Computed values

crystal & symmetry & system & functional & remark & result \\
\hline
LiP5 & Pna21, No. 33 & - & r2SCAN meta-GGA & - & highest polar longitudinal optical phonon frequency 495 cm⁻¹ \\
Ga2AuTi & Cmcm, No. 63 & - & r2SCAN meta-GGA & - & colour parameter L* 79; redness (a*) 2; CIELAB b* 3; CIELAB chroma C* 4 \\
PtPdH6 & R-3, No. 148 & biaxially strained by -0.8% in the (10-10) plane & r2SCAN meta-GGA & - & lowest optical phonon frequency at Γ (imaginary shown as negative) 126.3 cm⁻¹ \\
ZnSe(110) (F-43m) on Cu2GeSe3(010) (Cc) & - & - & r²SCAN+rVV10 & - & ideal work of separation (W_sep) 1.07 J m⁻²; shortest interatomic distance across the interface 2.39 Å; interface dipole potential step ΔV -0.297 eV \\
PdCa2 & I4/mcm, No. 140 & - & r2SCAN meta-GGA & - & average net Bader charge per Ca atom 1.14 e; average net Bader charge per Pd atom -2.11 e \\
C10H6Br2AgI4N2 & P-1 & at 3 GPa & MVS & doubtful: the average over energy may be far from the value at the Fermi level itself, and can even change the other way & density of electronic states g(E) within roughly 0.4 eV on either side of the Fermi level 0.116 states/eV per atom \\
SnAl2Si3O11 & P1, No. 1 & - & r²SCAN+D3(BJ) & - & incompressibility 58 GPa \\
Pd2ZrIn & Fm-3m & - & r2SCAN meta-GGA & - & enthalpy of formation -0.75 eV atom⁻¹ \\